Calculated properties

r²SCAN+rVV10 gives monoclinic C₁₄H₁₀CuO₄ [P2₁/c, no. 14] a n(Cu 3d) per atom summed over filled states of 9.2, an occupied Cu 3d band center relative to the valence band maximum of -2.49 eV, a n(H 1s) per atom summed over filled states of 0.7, an occupied H 1s band center relative to the valence band maximum of -5.99 eV, a n(C 2p) per atom summed over filled states of 2.7 and an occupied C 2p band center relative to the valence band maximum of -5.64 eV.
r²SCAN predicts that tetragonal TiNi₆Zn [P4/mmm, no. 123] has a 400–700 nm absorption cross section per volume of a sphere in water in the small-particle limit of 10 μm²/μm³ and a 700–1350 nm absorption cross section per volume of a sphere in water in the small-particle limit of 2.5 μm²/μm³.
r²SCAN predicts that tetragonal MgZrPd₂Sb₂ [I4̄2d, no. 122] has a F_vib(50 K) of 28 meV/atom, a F_vib(100 K) of 24 meV/atom, a F_vib(200 K) of 4 meV/atom, a F_vib(298 K) of -26 meV/atom, a F_vib(600 K) of -165 meV/atom and a F_vib(1000 K) of -408 meV/atom.
r²SCAN+rVV10 predicts that LuScO2I2 [C2/m] has a n(Lu 5d) per atom summed over filled states of 1.4, an occupied Lu 5d band center relative to the valence band maximum of -3.85 eV, a n(Lu 4f) per atom summed over filled states of 14, an occupied Lu 4f band center relative to the valence band maximum of -3.75 eV, a n(Sc 3d) per atom summed over filled states of 1.3 and an occupied Sc 3d band center relative to the valence band maximum of -3.97 eV.
r²SCAN, against HSE06's band edges gives a N_O center in rankinite (tricalcium disilicate) an E_C − E_D of 5.52 eV and a depth of the deepest N level of 2.11 eV.
r²SCAN+rVV10 gives monoclinic CaGa₄O₇(201̄) with a trigonal BaMg₂P₂(0001) overlayer a W_sep of 1.85 J/m^2, a shortest distance across the interface of 1.96 Å and an interface dipole barrier of -0.0513 eV.
r²SCAN+rVV10 gives Pb3MgBr8 [R-3m] an electron band mass of 0.59 mₑ.
r²SCAN gives orthorhombic BaCuSn₂S₄ [Cmcm, no. 63] an E_f of -0.91 eV per atom.
r²SCAN predicts that tetragonal MgVNi₁₄ [P4/mmm, no. 123] has a n(V 3d) per atom summed over filled states of 3.9, a V 3d-band center vs. E_F (occupied states) of -2.63 eV, a n(Ni 3d) per atom summed over filled states of 8.8 and a Ni 3d-band center vs. E_F (occupied states) of -2.25 eV.
r²SCAN+rVV10 predicts that AgInGeSe4 [I-4] has an rms atomic displacement of silver per Cartesian direction at 0 K of 0.052 Å, an rms atomic displacement of indium per Cartesian direction at 0 K of 0.043 Å, an rms atomic displacement of germanium per Cartesian direction at 0 K of 0.042 Å and an rms atomic displacement of selenium per Cartesian direction at 0 K of 0.045 Å.
HSE06 gives orthorhombic cesium thioantimonate(V) (Cs₃SbS₄) [Pnma, no. 62] an ε_∞ of 3.49, a refractive index (RI) of 1.87, a birefringence of 0.014, a reflectance in the transparent region below the gap of 0.092 and an electronic dipole polarizability of 31.0 Å³ per formula unit.
r²SCAN with spin–orbit coupling predicts that electrons in AgHg2InS4 [Cm] (remark: The undoped crystal's own electrons and holes change the coefficient by 10 μV/K or more up to 10¹⁸ per cm³ at 300 K, up to 10¹⁹ at 600 K and up to 10¹⁹ at 900 K, and the second set's often at heavier doping and lower temperature too. Those values hang on the gap, and on giving electrons and holes the same relaxation time. r2SCAN usually makes a gap too narrow. HSE06 gives these bands a gap of 0.68 eV) has a peak τ-scaled power factor σS²/τ at room temperature of 0.82 ×10¹⁰ W/(m K² s), a peak τ-scaled power factor σS²/τ at 600 K of 2.6 ×10¹⁰ W/(m K² s) and a peak τ-scaled power factor σS²/τ at 900 K of 5.2 ×10¹⁰ W/(m K² s).